Task: estimate the r2SCAN with HSE06 band edges result for substitutional C on the O site in lithium orthogermanate (Li4GeO4) in Cmcm, No. 63 (Wyckoff position 8g (0.2, 0.54, 0.25), chemical potential limit giving the lowest defect formation energy) (remark: further charges may be stable).
Answer: ΔE_f(q = +2) with the Fermi energy at the VBM -0.38 eV, ΔE_f(q = +1) with the Fermi energy at the VBM 2.09 eV, ΔE_f(q = 0) with the Fermi energy at the VBM 4.51 eV and ΔE_f(q = -1) with the Fermi energy at the VBM 8.66 eV

Task: estimate the r2SCAN meta-GGA result for Li29Zn2O(CN2)15(NH2) in P1, No. 1.
Answer: shear modulus G 16 GPa and elastic modulus 42 GPa

Task: estimate the vdW-DF3-opt2 result for S4 Sb3 in R-3m, No. 166.
Answer: near-Fermi-level density of states (DOS, window half-width ≈ 0.2 eV) 0.392 states/eV per atom

Task: estimate the r2SCAN meta-GGA result for As2 Ir2 Sr1 in I4/mmm, No. 139.
Answer: cell volume per atom 20.2 Å³/atom

Q: What does WC give for RbAuSe2 in P4/mbm?
A: The direction-averaged hole mass m_h (harmonic mean) is 4.211 m_0.

Task: estimate the r2SCAN+rVV10 with HSE06 band edges result for HgI2 on WSi2N4 (remark: this method failed a lab check: barrier for holes).
Answer: valence band offset of WSi2N4 with respect to HgI2 0.783 eV

Q: What does r2SCAN meta-GGA give for Al3 Cr1 Pd12 in P4/mmm, No. 123?
A: The average Bader volume of Cr is 10.7 Å^3, the average Bader volume of Pd is 16.7 Å^3 and the average Bader volume of Al is 7.3 Å^3.

Task: estimate the WC result for Ag2 Al1 Zn5 in Pbam, No. 55 (remark: doubtful: it includes the strain energy of another functional's geometry).
Answer: heat of formation -0.04 eV/atom

Q: What does r2SCAN meta-GGA give for DyPdTl in P-62m?
A: The L* is 77, the CIE a* is -3, the CIELAB b* is 6 and the C* (CIELAB color) is 7.

Task: estimate the r2SCAN meta-GGA result for Ge2 Rh1 Zr2 in P4/mbm, No. 127.
Answer: 450 nm reflectance 49 %, 550 nm reflectance 48 %, 633 nm reflectance 48 % and 650 nm reflectance 48 %

Task: estimate the r2SCAN+rVV10 result for As1 Ga1 In1 P1 in R3m, No. 160 (at T = 300 K).
Answer: third-order force as a percentage of the second-order force for classical thermal displacements 17, four-phonon percentage of the total scattering rate of heat-carrying phonons 14 and off-diagonal contribution to lattice thermal conductivity in percent 0.00

Task: estimate the r2SCAN meta-GGA result for Al3 La5 Pd2 in Cmcm, No. 63.
Answer: electron occupation of the 5d subshell per lanthanum atom 2.2, normalized first moment of the occupied La 5d projected density of states about E_F -1.52 eV, electron occupation of the 4f subshell per lanthanum atom 0.1, normalized first moment of the occupied La 4f projected density of states about E_F -1.24 eV, electron occupation of the 4d subshell per palladium atom 9.2 and normalized first moment of the occupied Pd 4d projected density of states about E_F -3.63 eV

Q: What does r2SCAN meta-GGA give for Hf6Sn2Ge in P-62m?
A: The N(E_F) including spin-orbit coupling is 0.34 per eV per atom.

Task: estimate the r2SCAN meta-GGA result for Cu4AgZn2 in Immm.
Answer: 450 nm reflectance 55 %, 550 nm reflectance 69 %, 633 nm reflectance 78 % and 650 nm reflectance 80 %

Task: estimate the r2SCAN+U result for Cr1 O8 V1 Y2 in F222, No. 22.
Answer: B/G 2.68, longitudinal wave speed c_L 6.95 km s⁻¹, sound velocity v_T (shear mode) 3.47 km s⁻¹, v_m 3.89 km s⁻¹, characteristic Debye temperature Θ 490 K and κ_L,min 1.4 W m⁻¹ K⁻¹

Task: estimate the DFT (PBEsol) result for NbIr2Cu in I4/mmm.
Answer: heat of formation -0.36 eV/atom